Simulation summary

Q: What does r2SCAN linear response give for MnCoIrSi in F-43m (transition: Curie)?
A: The MFA Curie temperature from linear-response J<sub>ij</sub> is 1470 K, the Weiss temperature from linear-response exchange parameters is 1160 K, the spin-wave bandwidth (linear response) is 627 meV and the magnon stiffness (linear response) is 687 meV Å².